DFT results

We ran HSE06 + spin-orbit coupling on BaCu2SnS4 (space group P3121, #152) and found that its intrinsic carrier conc. (T = 900 K) is 2.1e+15 cm^-3.
When MgIn2SeS3 (space group P1, #1) (uniaxial strain ε = +1.2% along [100]) is calculated with r2SCAN0+SOC, the theoretical VBM–CBM gap is 3.63 eV.
When I-43m Li3NbO4(110) on P21/c Ca3WO6(10-1) is calculated with r2SCAN+rVV10, the separation work is 1.01 J/m^2, the shortest distance across the interface is 1.78 Å and the potential step due to the interface dipole is -0.153 eV.
We ran r²SCAN on Y5Mg4Hf (space group P4/mmm, #123) and found that its electric field gradient (EFG) V_zz at hafnium nuclei is 10.7 ×10²¹ V/m², its asymmetry parameter of the electric field gradient at Hf is 0.00, its Hf NQCC (absolute value) is 874 MHz and its highest ν_NQR(Hf) is 187 MHz.
When BaAg2SiSe4 (space group I-42m, #121) is calculated with DD-RSH-CAM with spin-orbit coupling, the theoretical VBM–CBM gap is 1.69 eV. In the lab, it shows a band gap of 1.83 eV (tetragonal).
When ordered Ba0.25Ca0.75Te (space group Cmmm, #65) is calculated with MACE-MPA-0 (machine-learned potential) (remark: without LO-TO splitting), the highest optical phonon frequency at Γ is 187 cm-1.
We ran r2SCAN + spin-orbit coupling on holes in Sr5Mo2N7 (space group P-1) (remark: The undoped crystal's own electrons and holes change the coefficient by 10 μV/K or more up to 10¹⁸ per cm³ at 900 K, and the second set's often at heavier doping and lower temperature too. Those values hang on the gap, and on giving electrons and holes the same relaxation time. r2SCAN usually makes a gap too narrow. HSE06 gives these bands a gap of 2.09 eV; The holes are so heavy that they may hop rather than move in bands, which the calculation assumes) and found that its thermopower at 900 K for a doping level of 1e+18 cm⁻³ is 575 μV/K, its thermopower at 900 K for a doping level of 1e+19 cm⁻³ is 504 μV/K, its thermopower at 900 K for a doping level of 1e+20 cm⁻³ is 305 μV/K and its thermopower at 900 K for a doping level of 1e+21 cm⁻³ is 86 μV/K.
When BaIn (space group Cmcm, #63) is calculated with r²SCAN, the volume-specific absorption cross-section σ_abs/V of a small sphere in H₂O (400–700 nm) is 16 μm²/μm³ and the volume-specific absorption cross-section σ_abs/V of a small sphere in H₂O (700–1350 nm) is 5.1 μm²/μm³.